Computed values

TaTeSe (space group Cm) by rev-vdW-DF2 -> magnetic moment 0.0 μB/atom